Within MACE-MPA-0+D3(BJ) (machine-learned potential), Sr2GaTaO6 [#87] is found to have a volume of the unit cell (Z = 2) of 248.7 Å³.
CdIn4Sb4Se [#160] was studied in HSE06+D3, where its volume of the unit cell (hexagonal axes) equals 971.1 Å³ and its number of formula units Z equals 3.
Sb4Sc3BiSe6Te6 [Pm] was studied in HSE06+D3, where its volume of the unit cell (Z = 1) equals 569.7 Å³ and its volume per atom equals 28.48 Å³.
Sc2CuGeN4 [#187] was studied in PET-OMAD-S (machine-learned potential), where its volume of the unit cell equals 96.10 Å³, its number of atoms in the cell equals 8 and its volume per atom equals 12.01 Å³.